DFT results

Task: estimate the PBE0 result for Zr-site Al complexed with Zr-site Ge in monoclinic ZrO$_{2}$ (remark: the host may rearrange around Al_Zr–Ge_Zr(+1); the host may rearrange around Al_Zr–Ge_Zr(+2)).
Answer: double donor level (2+/1+) above E$_{v}$ 0.77 eV

Task: estimate the LDA (VWN) result for Bi$_{4}$SnO$_{7}$ in P$\bar{3}$m1, #164.
Answer: N(E) within ~0.4 eV of E$_{F}$ 0.123 states/eV per atom

Q: What does DFT-r2SCAN give for Zn$_{3}$Pd$_{2}$Sr in P6/mmm, #191?
A: The Fermi-level density of states is 0.42 per eV per atom.

Q: What does DFT-r2SCAN give for NbAg$_{3}$Se$_{2}$S$_{2}$ in Cmm2, #35?
A: The Kurtz–Perry effective second-harmonic generation coefficient d$_{KP}$ is 4.10 pm/V, the maximum SHG coefficient d for parallel pump and harmonic polarizations is 6.08 pm/V and the Miller coefficient is 0.056 pm/V.

Q: What does r2SCAN with HSE06 band edges give for Bi-site Mn in BiLaBa$_{2}$O$_{6}$ in C2/m, #12 (under the most favorable growth conditions for the defect) (remark: further charges may be stable)?
A: The formation energy in the -4 charge state with the Fermi level at the valence band maximum is 12.38 eV.

Q: What does MS-B86bl give for MgAl2O4 spinel in Fd-3m (-2.4% biaxial strain in the (111) plane)?
A: The energy relative to the unstrained structure is 16.05 meV per atom and the average in-plane stress (tensile positive) is -11.13 GPa.

Task: estimate the r2SCAN+rVV10 result for Hg$_{2}$SiTe$_{4}$ in I$\bar{4}$, #82.
Answer: mean atomic volume 32.0 Å³ per atom

Task: estimate the r2SCAN+U shifted to the HSE06 gap result for Mo$_{2}$Gd$_{2}$O$_{7}$ in I4$_{1}$/a, #88.
Answer: computed energy difference ΔE (absorption onset minus band gap) 0.50 eV, absorption threshold for vertical transitions at α = 10 μm⁻¹ 1.94 eV, direct absorption coefficient at 589 nm 11 per μm and η$_{max}$ of an ideal 0.5 μm thick solar cell (direct transitions only) 17.9 %

Task: estimate the DFT-r2SCAN result for Rh$_{3}$Ru in P4/mmm, #123.
Answer: volume-normalised absorption cross-section of a small spherical particle in water over 400–700 nm 6.0 μm²/μm³ and volume-normalised absorption cross-section of a small spherical particle in water over 700–1350 nm 1.4 μm²/μm³

Q: What does r2SCAN+rVV10 give for ordered Y$_{2}$AsTe$_{0.5}$Se$_{0.5}$ in P2/m, #10 (remark: metallic, and in good metals electrons carry most of the heat)?
A: The K/G is 1.57, the longitudinal acoustic velocity is 4.99 km s⁻¹, the transverse speed of sound is 2.93 km s⁻¹, the mean sound velocity v$_{m}$ is 3.25 km s⁻¹, the Debye temp. is 329 K and the minimum lattice thermal conductivity κ$_{min}$ is 0.70 W/(m·K).

Task: estimate the r2SCAN+rVV10 result for In$_{2}$Na$_{2}$GeS$_{6}$ in Cc, #9.
Answer: effective hole mass 3° away from the [101] direction 0.65 m0, effective hole mass 3° away from the [10$\bar{1}$] direction 8.3 m0 and hole effective mass along [010] 17 m0

Q: What does HSE06 + SOC give for conduction electrons in ordered In$_{0.5}$Ga$_{2.5}$As$_{2}$ in R3m, #160?
A: The absolute Seebeck coefficient S(T = 300 K) at doping level N = 1e+18 cm⁻³ is 0 uV/K, the absolute Seebeck coefficient S(T = 300 K) at doping level N = 1e+19 cm⁻³ is 0 uV/K and the absolute Seebeck coefficient S(T = 300 K) at doping level N = 1e+20 cm⁻³ is 0 uV/K.

Q: What does r2SCAN+rVV10 give for ZnSnN2 in P-4m2?
A: The computed E$_{gap}$ is 0.31 eV.

Task: estimate the DFT-r2SCAN result for BaSi$_{7}$P$_{10}$ in P1, #1.
Answer: centre wavenumber of the strongest Raman band 291 cm^-1, % of total integrated Raman intensity in the dominant peak 18, Raman efficiency of the strongest peak 3300 ×10⁻⁹ per cm per sr, summed Raman efficiency ΣS_i (all peaks) 18000 ×10⁻⁹ per cm per sr and mean optical dielectric constant 10.01

Task: estimate the DFT-r2SCAN result for RhAcSr$_{3}$O$_{6}$ in R$\bar{3}$c, #167.
Answer: computed min. direct gap 2.24 eV and computed band gap with SOC 2.21 eV

Task: estimate the DFT-r2SCAN result for Nb3Sb2Te5 in I-43m (at 600 K).
Answer: phononic part of the thermal conductivity 5.0 W/(m·K), lattice thermal conductivity κ$_{l}$ in the absence of isotopic disorder 5.1 W/(m·K), κ$_{L}$ at 100 nm grain size 3.1 W/(m·K), lattice contribution to the thermal diffusivity 3.0 mm²/s, isochoric heat capacity Cv 1.69 MJ/(m³ K) and heat-capacity-weighted anharmonic phonon linewidth as a percentage of frequency 0.99